Calculated properties

- Ni3Si (space group Pm-3m), Ir at the Ni position (Ir_Ni), substitution level 1/24: r²SCAN+rVV10 DOS near E_F (about ±0.4 eV) 0.629 states/eV per atom
- Zn2CdInGa2 (space group P4mm): vdW-DF3-opt2 DOS near E_F (about ±0.4 eV) 0.392 states/eV per atom
- Ba2MnZn2As2O2 (space group I4/mmm), spins antiparallel between neighbouring (001) planes: PBEsol+SOC DOS near E_F (about ±0.4 eV) 0.293 states/eV per atom, maximum atom-resolved spin moment 4.100 Bohr magnetons, magnitude of the largest atomic orbital magnetic moment 0.004 Bohr magnetons, ΔE vs. FM start -6.53 meV per Mn atom
- RuCo2Ni3Al6 (space group Pmm2), Mn substituting for Ni (next to 8 Al, 5 Ni and 1 Ru), 1 in 6: GGA-PBEsol DOS near E_F (about ±0.4 eV) 0.516 states/eV per atom, spin polarization P close to the Fermi level 1.08 %, net spin magnetization integrated over the cell 0.412 Bohr magnetons, maximum atom-resolved spin moment 0.166 Bohr magnetons
- PtRh (space group R-3m): r²SCAN+SOC DOS near E_F (about ±0.4 eV) 1.446 states/eV per atom
- Au4Ag2Li3 (space group C2/m): DFT-LDA DOS near E_F (about ±0.4 eV) 0.251 states/eV per atom
- Ca7LaZn2 (space group Amm2): GGA-PBEsol DOS near E_F (about ±0.4 eV) 1.261 states/eV per atom, Γ-point frequency of the computational cell's topmost phonon branch 185.1 cm⁻¹, mixing energy relative to Ca4Zn and La4Zn in the I4/mmm structure 56.51 meV per atom
- Zr2GaN (space group R-3m): r2SCAN meta-GGA DOS near E_F (about ±0.4 eV) 0.365 states/eV per atom, Hill shear modulus 83.85 GPa, E_Hill 212.5 GPa, elastic stiffness coefficient c11 280.6 GPa, elastic stiffness coefficient c12 77.94 GPa, elastic stiffness coefficient c13 104.4 GPa
- MnPd4Cu3 (space group P4/mmm): r²SCAN+rVV10 (remark: not the ground state) DOS near E_F (about ±0.4 eV) 0.364 states/eV per atom, spin polarization P close to the Fermi level 0.49 %, maximum atom-resolved spin moment 4.202 Bohr magnetons
- L10 NiPt (space group P4/mmm), W at the Pt position (W_Pt), substitution level 1/16: GGA-PBEsol DOS near E_F (about ±0.4 eV) 1.509 states/eV per atom, spin polarization P close to the Fermi level -16.52 %, net spin magnetization integrated over the cell 7.47 Bohr magnetons, maximum atom-resolved spin moment 0.402 Bohr magnetons
- ordered InP0.25As0.75 (space group C2/m): r²SCAN+SOC DOS near E_F (about ±0.4 eV) 0.459 states/eV per atom
- ordered Sn0.5Ge0.5 (space group P-4m2): EV93 DOS near E_F (about ±0.4 eV) 0.088 states/eV per atom